Simulation summary

SrRu$_{2}$GeN in Cmcm / r2SCAN / modulus of the ruthenium nuclear quadrupole coupling e²Qq/h: 97.1 MHz / highest ν$_{NQR}$(Ru): 26.2 MHz / V$_{zz}$ at the Ge nucleus: -2.93 ×10²¹ V/m² / electric field gradient asymmetry η at the germanium nucleus: 0.93 / modulus of the germanium nuclear quadrupole coupling e²Qq/h: 13.9 MHz / highest ν$_{NQR}$(Ge): 2.15 MHz
Zn$_{2}$Sn$_{2}$As$_{3}$P in C2, Sm$_{Zn}$ center, at the allowed chemical potentials that minimize its formation energy / r2SCAN+rVV10 with HSE06 band edges / formation energy in the +1 charge state with the Fermi level at the valence band maximum: 1.79 eV / formation energy in the 0 charge state with the Fermi level at the valence band maximum: 2.76 eV / formation energy in the -1 charge state with the Fermi level at the valence band maximum: 4.28 eV